## hexagonal lithium barium arsenide LiBaAs [P6̄m2]
r2SCAN+rVV10 results
G: 25.8 GPa
Young's modulus: 63.3 GPa
ν: 0.22
crystal density: 4.53 g cm⁻³
modulus of hydrostatic compression: 38.2 GPa
universal anisotropy index A^U: 0.34

## triclinic magnesium gallium vanadium oxide MgGa₂VO₆ [P1]
r2SCAN+U results
G: 92.0 GPa
Young's modulus: 239 GPa
ν: 0.30
crystal density: 5.25 g cm⁻³
modulus of hydrostatic compression: 198 GPa
universal anisotropy index A^U: 0.36